Computed values

Compound	Space group	Method	States at the Fermi level [per eV per atom]
KYCu2P2	P-3m1	r2SCAN	0.17
AuPt₂Y₃	P4/mmm	r2SCAN	0.56
BiInO₆Sb	P4₂nm	r2SCAN	0.24
AuLaMgZn₂	Imm2	r2SCAN	0.57
Ni3Au2In2	R-3m	r2SCAN	0.55
AgPd₂Sc₄	R3̄m	r2SCAN	0.74
Rh₂Zr	Pnma	r2SCAN	0.53